{"formula": "Zr(Se1−xOx)2 (x = 0.076)", "sg": "#164", "case": "random substitutional alloy", "xc": "r²SCAN+rVV10", "mixing energy [meV/atom]": 13.5, "interaction parameter [eV per shared site]": 0.289, "density [g/cm³]": 5.27, "volume above Vegard's law [%]": 2.4}
{"formula": "ScxBi1−xVO4 (x = 0.125)", "sg": "#141", "case": "random substitutional alloy", "xc": "DFT (r2SCAN)", "mixing energy [meV/atom]": 8.7, "interaction parameter [eV per shared site]": 0.476, "density [g/cm³]": 6.00, "volume above Vegard's law [%]": 0.1}